DFT results

Formula  Symmetry  Case  Theory  Remark  Result
Cd2SbAs  Pca21  -  r²SCAN+rVV10  -  net magnetic moment 0.00 μB/atom
LaCuO3  Ama2  -  DFT-r2SCAN  -  largest longitudinal e 0.36 C/m²; largest longitudinal d 3.0 pC/N; largest shear d 7.0 pC/N; size of hydrostatic d 2.3 pC/N; largest longitudinal g 23.3 mV m/N; largest thickness coupling k2 0.6 %
K2TcI2Cl4  C2/m  -  r²SCAN+rVV10  -  electron mass (at 26° from [101]) 4.3 m_e; electron mass (along b) 7.4 m_e; electron mass (at 6° from [10−1]) 9.3 m_e
Mg17Al12  I-43m  -  DFT-r2SCAN  -  plasma energy 4.6 eV; root mean square Fermi speed 0.70 ×10⁶ m/s; coupling weighted logarithmic mean phonon energy 21 meV; coupling weighted root mean square phonon energy 25 meV; lambda times mean square phonon energy 190 meV²; phonon energy below which half of lambda lies 24 meV
BaCu4Sn2  I4/mcm  -  DFT-r2SCAN  -  theoretical band gap with spin-orbit coupling 0.00 eV
Y2MgIr  P4/mmm  -  DFT-r2SCAN  -  field gradient Vzz (Y) 2.20 ×10²¹ V/m²; field gradient's asymmetry (Y) 0.00; field gradient Vzz (Mg) 0.43 ×10²¹ V/m²; field gradient's asymmetry (Mg) 0.00; quadrupole coupling size (Mg) 2.06 MHz; highest NQR line (Mg) 0.617 MHz
full-Heusler Co2MnSb  -  -  DFT-r2SCAN  -  sizes of spin moments (with spin-orbit coupling, Co) 1.29 μB; sizes of spin moments (with spin-orbit coupling, Mn) 3.60 μB; net spin moment (with spin-orbit coupling) 6.00 μB per formula unit
Tl2U3TaO12  P-1  -  DFT-HSE06  -  theoretical band gap 2.86 eV
Li3Ca2PaSe6  C2/m  -  DFT-r2SCAN  -  theoretical least direct gap 1.95 eV; theoretical band gap with spin-orbit coupling 1.78 eV
Cu5Ag  P4/mmm  -  DFT-r2SCAN  -  volume 12.4 Å³/atom
Na2Li3FeO4  Pnnm  at 300 K  r²SCAN+U  -  frequency below which heat is carried in 100 nm grains (50%) 73 cm-1; frequency below which heat is carried in 100 nm grains (90%) 209 cm-1
Ba3Au3Ga2  Cmcm  -  DFT-r2SCAN  -  field gradient Vzz (Ga) 3.41 ×10²¹ V/m²; field gradient's asymmetry (Ga) 0.53; quadrupole coupling size (Ga) 14.1 MHz; highest NQR line (Ga) 7.37 MHz
CaCe2RhPt2Pb3  Amm2  -  DFT-r2SCAN  -  sizes of spin moments (with spin-orbit coupling, Ce) 0.87 μB
Cu2HgSiTe2Se2  Fmm2  -  r²SCAN+rVV10  -  energy above hull 37 meV/atom; cohesive energy 3.25 eV/atom; density 6.42 g/cm³; formation energy with spin-orbit coupling -0.217 eV/atom
SiCaOxNy glass (Si:Ca = 94:6, O:N = 48:52)  -  -  r²SCAN+rVV10  a learned potential made the glass  harmonic heat capacity (100 K) 0.200 J/(g K); harmonic heat capacity (150 K) 0.351 J/(g K); harmonic heat capacity (200 K) 0.487 J/(g K); harmonic heat capacity (250 K) 0.604 J/(g K); harmonic heat capacity (300 K) 0.703 J/(g K); harmonic heat capacity (400 K) 0.852 J/(g K)
L10 NiPd  -  -  EAM (force field)  -  volume 13.1 Å³/atom
BaSrN2Cl  P-1  -  DFT-HSE06  -  energy of mixing from Sr2N2Cl and Ba2N2Cl in the C2/c structure 11.40 meV/atom
Pt3Ag5  R-3m  -  EAM (force field)  -  volume 15.5 Å³/atom
MgCu2-type SrAl2  Fd-3m  -  DFT-r2SCAN  -  elastic constant (C11) 105 GPa; elastic constant (C12) 25.0 GPa; elastic constant (C44) 40.7 GPa
Ag(111) on Al-ended V2AlC(0001) (211 MAX structure)  -  -  r²SCAN+rVV10  -  work of separation 2.48 J/m²; work of adhesion (at most twice the metal's surface energy) 2.48 J/m²; contact angle 3.27 degrees; spacing 2.29 Å
HfOS  P213  at 300 K  DFT-r2SCAN  -  cubic forces at classical thermal displacements percent of harmonic 13; four phonon percent of heat carrying phonons scattering 3; tunnelling percent of conductivity 1
MgPd2  Pnma  -  DFT-r2SCAN  -  states at the Fermi level 0.20 per eV per atom
RbAgSe4  P212121  phosphorus substitutional on selenium, site 4a at 0.14 0.36 0.82  r²SCAN+rVV10 with HSE06 band edges  -  zero phonon line (hole capture at charge -1) 1.04 eV; relaxation energy (hole capture at charge -1) 0.28 eV; mean phonon energy (hole capture at charge -1) 19 meV; lower bound on the Huang Rhys factor (hole capture at charge -1) 14.3; classical barrier to nonradiative capture (hole capture at charge -1) 0.52 eV; emission peak if radiative (hole capture at charge -1) 0.76 eV
La2Zn5Ga3  Ibam  -  linear response in r²SCAN  -  electron-phonon coupling λ in r2SCAN 0.36
V3GeC2  P63/mmc  -  DFT-r2SCAN  -  shear modulus 122 GPa; Young's modulus 304 GPa
Hf2InP  R-3m  -  DFT-r2SCAN  -  permittivity at 633 nm (ε1) 1.7; permittivity at 633 nm (ε2) 21
As2SeOBr2  Pm  -  rVV10  without LO-TO splitting  highest zone-center phonon frequency 545 cm-1
germanium substituting for gallium at the Au(001)/β-Ga2O3(100) interface  -  2.83×10¹⁴ per cm²  DFT-HSE06  a lone dopant may differ; an idealized interface; the same calculation in r2SCAN failed its lab check on Si and Ge  electron barrier 0.65 eV; hole barrier 3.53 eV
CaLu2O4  Cmcm  electrons  r²SCAN+SOC  -  Seebeck coefficient at 300 K (doping 1e+18 per cm³) -465 μV/K; Seebeck coefficient at 300 K (doping 1e+19 per cm³) -270 μV/K; Seebeck coefficient at 300 K (doping 1e+20 per cm³) -104 μV/K; Seebeck coefficient at 300 K (doping 1e+21 per cm³) -24 μV/K
NaBe4SbO7  P63mc  (10-10) surface, ending in half a plane of O over NaBeSbO  DFT-r2SCAN  -  outer atoms move out from slab middle (O) 0.01 Å
orthorhombic YF3  Pnma  interstitial Li  r²SCAN with HSE06 band edges  further charges may be stable  emission width at 300 K (hole capture at charge 0) 0.75 eV
La4SnSeS2  P2/m  -  DFT-HSE06  -  theoretical band gap with spin-orbit coupling 0.00 eV